Simulation summary

Within SOGGA11, Ta3W2Cu [P4/mmm] is found to have a unit-cell volume of 101.2 Å³, a number of formula units Z of 1 and a volume per atom of 16.87 Å³.
Mg8SeTe7 [Pmm2] was studied in CHGNet 0.3.0 (machine-learned potential), where its unit-cell volume equals 536.0 Å³ and its number of formula units Z equals 1.
Within DFT (r2SCAN), Ag5Sb [C2/m] is found to have a unit-cell volume (Z = 2) of 224.4 Å³ and a volume per atom of 18.70 Å³.
Within r²SCAN+U, La4Cr3O6I6 [Pm] is found to have a unit-cell volume of 477.7 Å³, a number of atoms in the cell of 19 and a volume per atom of 25.14 Å³.
Within SOGGA11, Cu2ZrP2 [P-3m1] is found to have a unit-cell volume of 81.51 Å³ and a number of formula units Z of 1.
Within DFT (PBEsol), Ta6W5Nb [Immm] is found to have a unit-cell volume of 400.3 Å³, a number of formula units Z of 2 and a volume per atom of 16.68 Å³.
BaCu2Al3 [P6/mmm] was studied in r²SCAN+rVV10, where its unit-cell volume equals 113.9 Å³ and its number of atoms in the cell equals 6.
Zn8AgAu [P2/m] was studied in hybrid DFT (HSE06), where its unit-cell volume (10 atoms) equals 157.1 Å³.
Within DFT (r2SCAN), Cu2MgF8 [P21/c] is found to have a unit-cell volume of 261.6 Å³, a number of formula units Z of 2 and a volume per atom of 11.89 Å³.
Rb2LiFeF6 [P-3m1] was studied in PBE+U, where its unit-cell volume (Z = 1) equals 162.7 Å³.
LaPtTe [P-6m2] was studied in r²SCAN+rVV10, where its unit-cell volume (Z = 1) equals 75.52 Å³ and its volume per atom equals 25.17 Å³.
Within DFT (r2SCAN), Ba2RhPd3Ge4 [P-4m2] is found to have a unit-cell volume (Z = 1) of 209.6 Å³ and a volume per atom of 20.96 Å³.
ScNbZr2F6 [Amm2] was studied in rVV10 (remark: doubtful: the cell's symmetry or starting geometry may have kept it from a lower structure), where its unit-cell volume (20 atoms) equals 315.8 Å³.
Li2LaRuO6 [Fm-3m] was studied in MACE-MPA-0 (machine-learned potential), where its unit-cell volume equals 601.9 Å³ and its number of formula units Z equals 4.
Within DFT (PBEsol), SrCaAg [C2/m] is found to have a unit-cell volume (Z = 4) of 402.8 Å³.
Li2CdPb [P-6m2] was studied in DFT (PBEsol), where its unit-cell volume (4 atoms) equals 85.73 Å³.
Sc6As4TeS [C2/m] was studied in DFT (PBEsol), where its unit-cell volume (24 atoms) equals 482.0 Å³.
yavapaiite-type BaZrP2O8 was studied in hybrid DFT (HSE06), where its unit-cell volume equals 364.4 Å³, its number of atoms in the cell equals 24 and its volume per atom equals 15.18 Å³.
BeAl15Hf7AsO40 [P1] was studied in r²SCAN0, where its unit-cell volume equals 693.1 Å³ and its number of formula units Z equals 1.
Within r²SCAN+rVV10, BaCu2P2 [I4/mmm] is found to have a unit-cell volume (Z = 2) of 189.6 Å³ and a volume per atom of 18.96 Å³.
Within DFT (r2SCAN), Ag5Fe3Ga2S10 [Pm] is found to have a unit-cell volume of 421.6 Å³ and a number of formula units Z of 1.
In2Ga3As3Sb2 [R3m] was studied in SOGGA, where its unit-cell volume (hexagonal axes) equals 808.8 Å³ and its number of formula units Z equals 3.
Ti5VIr6 [Immm] was studied in DFT (r2SCAN), where its unit-cell volume equals 353.8 Å³ and its number of formula units Z equals 2.
Within r²SCAN+rVV10, AgRhP2Se6 [P2/c] is found to have a unit-cell volume (Z = 2) of 460.0 Å³.
TiNiSi4 [C2/m] was studied in hybrid DFT (HSE06), where its unit-cell volume equals 173.5 Å³ and its number of formula units Z equals 2.
TaTiCo4Al10 [C2/m] was studied in r²SCAN+rVV10, where its unit-cell volume (Z = 2) equals 440.4 Å³.
Within r²SCAN+rVV10, RaAg2SnSe4 [I222] is found to have a unit-cell volume (Z = 2) of 460.6 Å³ and a volume per atom of 28.79 Å³.
Ti3Bi [I4/mcm] was studied in PET-OMAD-S (machine-learned potential), where its unit-cell volume (Z = 8) equals 594.6 Å³.
Within DFT (r2SCAN), Au4SnO4 [P42/n] is found to have a unit-cell volume (18 atoms) of 308.0 Å³.
LuAgZnP2 [P3m1] was studied in DFT (PBEsol), where its unit-cell volume (Z = 1) equals 90.53 Å³.
Within DFT (PBEsol), Mg4TiPt5 [P4/mmm] is found to have a unit-cell volume (10 atoms) of 153.4 Å³.
Within r²SCAN+rVV10, C13H16N2O6S [P1] is found to have a unit-cell volume of 684.8 Å³ and a number of atoms in the cell of 76.